Computed values

PET-OMat-S (machine-learned potential) gives B1 Co1 Mn1 in #69 a conventional cell volume of 212.3 Å³ and a number of atoms in the cell of 24.
r²SCAN predicts that B3 aluminum arsenide has a conventional cell volume (8 atoms) of 182.9 Å³ and a volume per atom of 22.86 Å³.
r²SCAN predicts that Ge1 O4 Pt1 in #10 has a conventional cell volume (Z = 1) of 60.66 Å³.
GGA-PBEsol gives Cu3Au-type TiPt₃ a conventional cell volume (4 atoms) of 59.30 Å³.
rev-vdW-DF2 gives Pt1 Se6 Ti2 in #162 a conventional cell volume (Z = 1) of 197.6 Å³.
LDA gives PdNiO2 in R-3m a conventional cell volume (hexagonal axes) of 121.6 Å³ and a number of atoms in the cell of 12.
r²SCAN+U predicts that Ca2 Fe7 O12 in #12 has a conventional cell volume of 497.3 Å³, a number of atoms in the cell of 42 and a volume per atom of 11.84 Å³.
rev-vdW-DF2 predicts that Bi1 S1 Sb1 Se1 Te1 in #12 has a conventional cell volume (Z = 4) of 579.3 Å³.
MS-PBEl predicts that Al1 N1 Zr3 in #63 has a conventional cell volume of 351.1 Å³, a number of formula units Z of 4 and a volume per atom of 17.56 Å³.
GGA-PBEsol gives Cd2 Hg2 Se3 Te1 in #6 a conventional cell volume of 239.1 Å³ and a number of formula units Z of 1.
r²SCAN+rVV10 gives Nb4SiTe4 in Ibam a conventional cell volume (36 atoms) of 950.8 Å³.
GGA-PBE gives In3 N4 Y1 in #65 a conventional cell volume of 214.9 Å³ and a number of formula units Z of 2.
HSE06 predicts that Cl6 Mg1 Ra2 in #225 has a conventional cell volume of 966.2 Å³ and a number of formula units Z of 4.
CHGNet 0.3.0 (machine-learned potential) predicts that Sc5Sb in Cmmm has a conventional cell volume (12 atoms) of 282.3 Å³.
PET-OMAD-S (machine-learned potential) predicts that O6 Si2 Sn1 in #15 has a conventional cell volume (36 atoms) of 440.0 Å³.
r²SCAN predicts that Al2 B1 H12 Li3 in #1 has a conventional cell volume of 440.6 Å³ and a number of atoms in the cell of 36.
r²SCAN gives Ba1 Pb6 Pt2 Sr1 in #38 a conventional cell volume (20 atoms) of 593.9 Å³ and a volume per atom of 29.69 Å³.
GFN1-xTB (tight binding) gives In7P5As2 in R3m a conventional cell volume (hexagonal axes, 42 atoms) of 1133 Å³ and a volume per atom of 26.97 Å³.
r²SCAN predicts that Co2 Si2 Ti1 in #139 has a conventional cell volume of 125.7 Å³ and a number of formula units Z of 2.
r²SCAN+rVV10 predicts that BaSe in Cmcm has a conventional cell volume (Z = 4) of 267.2 Å³ and a volume per atom of 33.40 Å³.
HSE06+D3(BJ) gives C2H8ClN5O in P-1 a conventional cell volume of 329.1 Å³, a number of formula units Z of 2 and a volume per atom of 9.680 Å³.
PBE+D4 predicts that SbGa7PAs7 in Cm has a conventional cell volume of 741.8 Å³ and a number of atoms in the cell of 32.
r²SCAN+D4 gives Ac1 C9 in #164 a conventional cell volume of 216.8 Å³ and a number of formula units Z of 2.
r²SCAN+rVV10 predicts that C2 Cu1 Rb1 in #123 has a conventional cell volume (Z = 1) of 96.92 Å³ and a volume per atom of 24.23 Å³.